Calculated properties

Q: What does r2SCAN+rVV10 give for TlPu2Cl6 (space group P-31m)?
A: The formation enthalpy is -2.14 eV per atom.

Q: What does r2SCAN+U give for BiCrGeO5 (space group P-1)?
A: The ratio of bulk modulus to shear modulus is 1.82, the longitudinal acoustic velocity is 5.34 km/s, the shear wave velocity is 3.01 km/s, the vm is 3.35 km/s, the Debye characteristic temperature is 434 K and the minimum lattice thermal conductivity is 1.2 W m⁻¹ K⁻¹.

Task: estimate the r2SCAN+rVV10 result for PbMgI4 (space group C2/m).
Answer: 6s-projected electron count per Pb site in the occupied bands 2.0, occupied Pb 6s band centre relative to the VBM -7.04 eV, 6p-projected electron count per Pb site in the occupied bands 1.6, 5p-projected electron count per I site in the occupied bands 5.4 and occupied I 5p band centre relative to the VBM -1.90 eV

Q: What does DFT (r2SCAN) give for LaWGe3 (space group P63/mmc)?
A: The K0 is 122 GPa.

Task: estimate the DFT (r2SCAN) result for KSbB2O6 (space group Cc).
Answer: E_hull 0.0 meV per atom, cohesive energy 5.50 eV per atom, density ρ 3.75 g/cc and formation enthalpy with spin-orbit coupling -2.210 eV per atom

Q: What does DFT (r2SCAN) give for CaIr(BO3)2 (space group R-3)?
A: The elastic shear modulus is 54.9 GPa, the Young's modulus is 146 GPa, the Poisson coefficient is 0.33, the density ρ is 5.48 g/cc, the hydrostatic bulk modulus is 132 GPa and the elastic anisotropy (universal index) is 1.4.

Task: estimate the r2SCAN+rVV10 result for C11H11NO2 (space group P21).
Answer: cell volume per atom 8.8 Å³ per atom

Task: estimate the r2SCAN+U result for V3O4F2 (space group P-1).
Answer: magnetization 0.61 T

Q: What does DFT (r2SCAN) give for Sr2CoPd2Si (space group C2/m)?
A: The maximum local magnetic moment is 1.62 μ_B, the magnetization is 0.00 T, the abs((N_↑ − N_↓)/(N_↑ + N_↓)) at EF is 0.00 % and the min(E_non-FM) − EFM is -26 meV per magnetic atom.

Q: What does DFT (r2SCAN) give for rhombohedral BiFeO3 (space group R3c)?
A: The maximum local magnetic moment is 3.75 μ_B, the magnetization is 0.00 T and the min(E_non-FM) − EFM is -280 meV per magnetic atom.
In experiments on it, the ordered moment is 3.8 μB (for Fe, approximate). In experiments on BiFeO3 (R3c), the saturation magnetisation is 0.03213 T (298 K, weak ferromagnetism of thin film, fields up to 10 kOe, VSM).

Task: estimate the DFT (r2SCAN) result for AgMg(SeO3)2 (space group C2/m).
Answer: ∂Eg/∂p 9.5 meV/GPa, calculated dE_g/d ln V -0.39 eV, calculated change in the smallest direct energy gap per unit volumetric strain -0.37 eV, normalized volume derivative of the magnetic moment, (V/M)(dM/dV) -0.10 and hydrostatic bulk modulus 41.0 GPa

Task: estimate the DFT-PBEsol result for ordered PbS0.6Te0.4 (space group C2/m).
Answer: formation enthalpy -0.46 eV per atom

Task: estimate the DFT (r2SCAN) result for Ta5Ge (space group Cmmm) (remark: without LO-TO splitting).
Answer: highest optical phonon frequency at Γ 202 cm^-1

Task: estimate the DFT (r2SCAN) result for Sc4SnAsSe2 (space group P2/m) (remark: metallic, and in good metals electrons carry most of the heat).
Answer: ratio of bulk modulus to shear modulus 1.58, longitudinal acoustic velocity 5.34 km/s, shear wave velocity 3.13 km/s, vm 3.47 km/s, Debye characteristic temperature 369 K and minimum lattice thermal conductivity 0.83 W m⁻¹ K⁻¹

Task: estimate the DFT (r2SCAN) result for ZrAu6Zn5 (space group Cmmm).
Answer: density of states at the Fermi energy including spin-orbit interaction 0.29 per eV per atom

Task: estimate the DFT (r2SCAN) result for Ba3Tm2O5Cl2 (space group I4/mmm).
Answer: formation enthalpy -3.40 eV per atom

Task: estimate the DFT-PBEsol result for Cs4PtO4 (space group C2/m) (-3% biaxial strain in the (001) plane).
Answer: calculated energy band gap 0.00 eV

Task: estimate the HSE06+SOC result for Ca2MgBiSb (space group Cmc21).
Answer: Seebeck tensor component Scc at room temperature without doping 535 μV/K, Seebeck tensor component Scc at 600 K without doping 291 μV/K and Seebeck tensor component Scc at 900 K without doping 206 μV/K

Task: estimate the r2SCAN+rVV10 result for YBiOS2 (space group P4/nmm).
Answer: K0 73 GPa

Task: estimate the DFT (r2SCAN) result for Ba2TaO5 (space group Pnma).
Answer: E_hull 86 meV per atom, cohesive energy 6.25 eV per atom, density ρ 6.94 g/cc and formation enthalpy with spin-orbit coupling -2.974 eV per atom

Task: estimate the r2SCAN+rVV10 result for Ba2Bi2O2S3 (space group C2/m) (at 300 K).
Answer: frequency at which the normalised accumulated lattice thermal conductivity for 100 nm crystallites reaches 50% 56 cm^-1 and frequency at which the normalised accumulated lattice thermal conductivity for 100 nm crystallites reaches 90% 218 cm^-1

Task: estimate the r2SCAN with HSE06 band edges result for a substitutional vanadium impurity at the tungsten site in Sr3WO6 (space group R-3) (site 3a at 0 0 0) (remark: further charges may be stable).
Answer: transition level (-1/+1) above Ev 1.40 eV, transition level (-1/+1) below Ec 3.33 eV, double acceptor level (-2/-1) above Ev 4.04 eV and double acceptor level (-2/-1) below Ec 0.70 eV

Q: What does DFT (r2SCAN) give for SrMnHfN3 (space group P21/m)?
A: The magnitude of the Mn spin magnetic moment with spin-orbit coupling is 2.54 μ_B.

Q: What does DFT (r2SCAN) give for AgCuF6 (space group P312) (+1.2% shear strain between [11-20] and [1-100])?
A: The calculated energy band gap is 0.75 eV.

Q: What does DFT (r2SCAN) give for ScZrCoZn (space group P4mm) (remark: metallic, and in good metals electrons carry most of the heat)?
A: The ratio of bulk modulus to shear modulus is 1.82, the longitudinal acoustic velocity is 5.35 km/s, the shear wave velocity is 3.01 km/s, the vm is 3.35 km/s, the Debye characteristic temperature is 386 K and the minimum lattice thermal conductivity is 0.94 W m⁻¹ K⁻¹.

Task: estimate the optB88-vdW result for Ni2ZrSnO6 (space group R3) (spins alternating (0001) planes) (remark: doubtful: it includes the strain energy of another functional's geometry).
Answer: E − E(FM start) -59.15 meV per Ni atom

Q: What does MACE-MPA-0 (machine-learned potential) give for ordered Zn0.5Hg0.5Se (space group Cm) (+2% uniaxial strain along [001], other dimensions held)?
A: The min. optical phonon freq. at Γ (imag. as negative) is 20.70 cm^-1.

Task: estimate the r2SCAN+SOC result for LaTiGe3 (space group P63/mmc) (remark: The undoped crystal's own electrons and holes change the coefficient by 10 μV/K or more up to 10²¹ per cm³ at 300 K, up to 10²¹ at 600 K and up to 10²¹ at 900 K, and the second set's often at heavier doping and lower temperature too. Those values, of which some even have their sign reversed, hang on the overlap, and on giving electrons and holes the same relaxation time. HSE06 gives these bands no gap).
Answer: intrinsic electron or hole concentration at room temperature 1.3e+21 cm⁻³, intrinsic electron or hole concentration at 600 K 1.3e+21 cm⁻³ and intrinsic electron or hole concentration at 900 K 1.4e+21 cm⁻³

Q: What does DFT (r2SCAN) give for Cs2PdH4F10 (space group P21/c)?
A: The Vzz(Cs) is 3.22 ×10²¹ V/m², the asymmetry parameter of the electric field gradient at Cs is 0.02, the modulus of the cesium nuclear quadrupole coupling e²Qq/h is 0.267 MHz and the Cs NQR frequency ν_NQR (highest line) is 0.057 MHz.

Q: What does a dielectric-dependent hybrid+SOC give for the SrHf0.5Ti0.5O3/Sr0.5Pb0.5TiO3 interface, strained to SrHf0.5Ti0.5O3 (001) (remark: this method failed a lab check: barrier for electrons)?
A: The conduction band offset of Sr0.5Pb0.5TiO3 with respect to SrHf0.5Ti0.5O3 is -0.910 eV.

Task: estimate the r2SCAN+rVV10 result for AgAsP2Se6 (space group R-3).
Answer: E_hull 0.0 meV per atom, cohesive energy 3.09 eV per atom and density ρ 4.90 g/cc

Task: estimate the r2SCAN shifted to the HSE06 gap result for SrAg6O4 (space group Pnna).
Answer: long-wavelength refractive index 2.47, electronic dielectric constant 6.12, 589 nm refractive index 2.72, long-wavelength Δn 0.029, birefringence (λ = 589 nm) 0.061 and direct absorption edge (α = 1 μm⁻¹) 2.34 eV